Simulation summary

compound, space group, functional, result, expt.
AuBi2, P-3m1, r2SCAN+rVV10, E_hull 11 meV per atom; E_coh 2.96 eV per atom; DOS(EF) 0.46 per eV per atom; bare Sommerfeld coefficient 3.24 mJ/(mol K²); ρ 12.23 g/cm3; formation energy with SOC 0.006 eV per atom, -
HfFe4P12, Im-3, r2SCAN, E_hull 86 meV per atom; E_coh 4.29 eV per atom; DOS(EF) 0.05 per eV per atom; bare Sommerfeld coefficient 2.0 mJ/(mol K²); ρ 5.60 g/cm3; formation energy with SOC -0.429 eV per atom, -
Ca-Al compound Ca3Al2, C2/c, r2SCAN, E_hull 18 meV per atom; E_coh 2.91 eV per atom; DOS(EF) 0.56 per eV per atom; bare Sommerfeld coefficient 6.60 mJ/(mol K²); ρ 1.99 g/cm3, "Ca3Al2 (amorphous): Sommerfeld coefficient 1.97 ×10⁻⁴ k_B/K per atom (low-temperature specific heat), density 1.96 g/cm³"
NiPdGaAl, F-43m, r2SCAN, E_hull 93 meV per atom; E_coh 4.37 eV per atom; DOS(EF) 0.36 per eV per atom; bare Sommerfeld coefficient 3.40 mJ/(mol K²); ρ 8.27 g/cm3, -
V-Ni-Pd compound VNi4Pd2, P1, r2SCAN, E_hull 83 meV per atom; E_coh 4.57 eV per atom; DOS(EF) 1.01 per eV per atom; bare Sommerfeld coefficient 16.66 mJ/(mol K²); ρ 9.77 g/cm3, -
thulium cobalt phosphide Tm6Co30P19, P-6, r2SCAN, E_hull 7 meV per atom; DOS(EF) 0.33 per eV per atom; bare Sommerfeld coefficient 42.9 mJ/(mol K²); ρ 8.65 g/cm3; total magnetization excluding 4f moments 8.81 μB per formula unit, -
NiAuGa, C2/m, r2SCAN, E_hull 51 meV per atom; E_coh 3.85 eV per atom; DOS(EF) 0.33 per eV per atom; bare Sommerfeld coefficient 2.37 mJ/(mol K²); ρ 12.43 g/cm3; formation energy with SOC -0.224 eV per atom, -
samarium rhodium boride SmRh4B4, P4_2/nmc, r2SCAN, E_hull 33 meV per atom; DOS(EF) 0.50 per eV per atom; bare Sommerfeld coefficient 10.53 mJ/(mol K²); ρ 9.49 g/cm3, -
YZnGa3, I4mm, r2SCAN, E_hull 43 meV per atom; E_coh 3.28 eV per atom; DOS(EF) 0.16 per eV per atom; bare Sommerfeld coefficient 1.95 mJ/(mol K²); ρ 6.54 g/cm3, -
KLi4Ag3F12, Im-3, r2SCAN, E_hull 0.0 meV per atom; E_coh 3.56 eV per atom; DOS(EF) 0.76 per eV per atom; bare Sommerfeld coefficient 36.0 mJ/(mol K²); ρ 4.59 g/cm3, -
Ca-Ni-In compound CaNi8In3, R3m, r2SCAN, E_hull 97 meV per atom; E_coh 3.96 eV per atom; DOS(EF) 0.83 per eV per atom; bare Sommerfeld coefficient 23.6 mJ/(mol K²); ρ 8.50 g/cm3, -
Ni-Ir-Zn compound NiIr2Zn4, I4/mmm, r2SCAN, E_hull 27 meV per atom; E_coh 3.79 eV per atom; DOS(EF) 0.17 per eV per atom; bare Sommerfeld coefficient 2.80 mJ/(mol K²); ρ 11.65 g/cm3; formation energy with SOC -0.232 eV per atom, -
gold tin iridium selenide AuSnIrSe3, Cmcm, r2SCAN, E_hull 116 meV per atom; E_coh 3.84 eV per atom; DOS(EF) 0.42 per eV per atom; bare Sommerfeld coefficient 6.00 mJ/(mol K²); ρ 8.87 g/cm3; formation energy with SOC -0.268 eV per atom, -
Mg-Ag-Au compound Mg2Ag5Au5, C2/m, r2SCAN, E_hull 40 meV per atom; E_coh 3.13 eV per atom; DOS(EF) 0.25 per eV per atom; bare Sommerfeld coefficient 7.1 mJ/(mol K²); ρ 12.53 g/cm3; formation energy with SOC -0.221 eV per atom, -
cesium lead uranium selenide Cs3PbU3Se8, R-3m, r2SCAN+rVV10, E_hull 0.0 meV per atom; E_coh 4.49 eV per atom; DOS(EF) 0.29 per eV per atom; bare Sommerfeld coefficient 10.3 mJ/(mol K²); ρ 6.15 g/cm3; formation energy with SOC -1.470 eV per atom, -
Ca-Ni-Ga compound CaNi4Ga, Cmmm, r2SCAN, E_hull 0.0 meV per atom; E_coh 4.21 eV per atom; DOS(EF) 0.66 per eV per atom; bare Sommerfeld coefficient 9.30 mJ/(mol K²); ρ 6.87 g/cm3, -